We ran PBEsol, harmonic, at constant volume on MnTbN2 (P4/mmm, tetragonal) and found that its isochoric heat capacity at T = 298 K from harmonic lattice dynamics (DFT-PBEsol) is 77.6 J/(mol K).